DFT results

Formula  Space group  Functional  Remark  Result
Ni7Si  P-6m2, #187  PET-OMat-S (machine-learned potential)  -  cell volume 85.80 Å³; number of atoms in the cell 8
Pt2Pd  Fmmm, #69  OFR2  -  cell volume (Z = 4) 179.1 Å³
bismuth nickelate  R3c, #161  SevenNet-l3i5 (machine-learned potential)  doubtful: it relaxed to a cell whose proportions differ from the given one's by over 8%  cell volume (hexagonal axes) 383.8 Å³; number of formula units Z 6
CaCu  R-3m  r2SCAN  -  cell volume (hexagonal axes) 318.3 Å³; number of atoms in the cell 12
Nb4P2O  P-6m2, #187  PBEsol  -  cell volume 107.6 Å³; number of formula units Z 1
Yb2ScInO  P4/mmm  r2SCAN  -  cell volume (Z = 1) 99.00 Å³
As4S7  P1  r2SCAN+D4  -  cell volume 330.2 Å³; number of atoms in the cell 11
CdZnTe2  P4/mmm, #123  N12  -  cell volume (4 atoms) 101.1 Å³